First-principles data

monoclinic In₅CP₂N₂ (C2/m, No. 12) by r2SCAN meta-GGA -> conventional cell volume 323.0 Å³, number of formula units Z 2
trigonal In₂SrAsP (P-3m1, No. 164) by r²SCAN+rVV10 -> unit cell volume 270.6 Å³, number of formula units Z 2, volume per atom 27.06 Å³
hexagonal YH₃O₃ (P6₃/m, No. 176) by DFT (PBE) -> unit cell volume (14 atoms) 123.8 Å³
monoclinic Sn₃FeLa₃ (C2/m, No. 12) by r2SCAN meta-GGA -> unit cell volume (Z = 4) 814.8 Å³
monoclinic TaBiSr₂O₆ (P2₁/c, No. 14) by MACE-MPA-0+D3(BJ) (machine-learned potential) -> cell volume V 296.2 Å³, number of atoms in the cell 20
Zr6Ga2C3Bi2 (P-3m1) by r²SCAN+rVV10 -> unit-cell volume 247.1 Å³, number of formula units Z 1, volume per atom 19.01 Å³
rhombohedral In₄Ag (R-3m, No. 166) by DFT (PBEsol) -> unit cell volume (hexagonal axes) 350.8 Å³, number of formula units Z 3
hexagonal YBC (P-6m2, No. 187) by DFT (PBEsol) -> unit cell volume (Z = 1) 31.11 Å³
monoclinic In₂Zr₈TiHf (C2/m, No. 12) by HSE06 hybrid DFT -> volume of the unit cell 533.9 Å³, number of formula units Z 2, volume per atom 22.25 Å³
cubic PtNi₃N (Pm-3m, No. 221) by HSE06 hybrid DFT -> unit-cell volume (Z = 1) 53.19 Å³
hexagonal CuTiHf (P6₃/mmc, No. 194) by r2SCAN meta-GGA -> unit cell volume (6 atoms) 102.2 Å³
trigonal ZnMgO₂ (P3m1, No. 156) by DFT (PBEsol) -> unit cell volume 47.30 Å³, number of formula units Z 1
orthorhombic Zn₃Mn (C222, No. 21) by DFT (PBE) -> cell volume V (16 atoms) 239.2 Å³, volume per atom 14.95 Å³
Heusler AlMnPd₂ (Fm-3m, No. 225) by r2SCAN meta-GGA -> unit-cell volume (16 atoms) 232.6 Å³, volume per atom 14.54 Å³
trigonal IrRbPoO₆ (P312, No. 149) by r2SCAN meta-GGA -> unit cell volume 160.6 Å³, number of formula units Z 1
D019 titanium trialuminide by AM05 -> unit cell volume (Z = 2) 123.8 Å³